PET-OMat-S (machine-learned potential) gives Zr6MnSn2 [P-62m] an elastic constant C44 of 64.63 GPa, a Poisson's ratio (Hill average) of 0.292, a longitudinal speed of sound in a polycrystal of 4.850 km/s, a transverse speed of sound in a polycrystal of 2.629 km/s and an elastic Debye temperature of 313.8 K.
r2SCAN predicts that tetragonal FeTi2Ga2 [P4/mbm, #127] has a formation energy of -0.35 eV per atom.
r2SCAN predicts that antifluorite Li2S has a bulk over shear modulus of 1.20, a longitudinal sound speed of 7.35 km/s, a transverse sound speed of 4.61 km/s, a mean sound speed of 5.08 km/s, a Debye temperature of 609 K and a minimum lattice thermal conductivity of 1.5 W/(m K).
r²SCAN+U predicts that triclinic Ba2Ni7F18 [P-1, #2] (for T = 300 K) has a frequency below which heat is carried (50%) of 48 cm-1 and a frequency below which heat is carried (90%) of 159 cm-1.
r2SCAN predicts that orthorhombic Sc2AgGa3 [Pmm2, #25] has a shear modulus of 56.1 GPa, a Young's modulus of 140 GPa, a Poisson ratio of 0.25, a density of 6.26 g/cm³ and a hydrostatic bulk modulus of 89.6 GPa.
r²SCAN+U predicts that Ni5(SeO3)4Cl2 [P-1] has a mean Bader basin volume (Ni) of 9.3 Å³, a mean Bader basin volume (Se) of 17.2 Å³, a mean Bader basin volume (Cl) of 27.6 Å³ and a mean Bader basin volume (O) of 13.3 Å³.
phonons at Γ and the response to a field (r²SCAN+rVV10) gives 1T-SnSe2 [P-3m1] (temperature: 300, bands: hse06, carriers: electrons, doping: 19) a static permittivity, as AMSET was given it of 16.6 and a polar phonon's effective energy of 27 meV.
r2SCAN gives monoclinic IrCuGa3 [C2/m, #12] a mean interband ε2 from 800 to 2500 nm of 28.
HSE06 gives rhombohedral Na3Be2F8 [R-3m, #166] a sizes of the largest moments within atomic spheres (F) of 0.12 μB.
M06-SX gives MgCd2Ga [Cmcm] a calculated band gap of 0.00 eV.
r2SCAN predicts that SrMg5 [P6/mmm] has a volume of 27.9 Å³ per atom.
r²SCAN+rVV10 predicts that monoclinic In2SnBr6 [P21/c, #14] has a formation energy of -0.82 eV per atom.